DFT results

| Crystal | Theory | Remark | Electrons' least distance to the next band, among the states near their edge [eV] | Electrons' distance to the next band at their edge [eV] |
|---|---|---|---|---|
| 2H-SiC | r²SCAN | or more | 5.00 | 5.00 |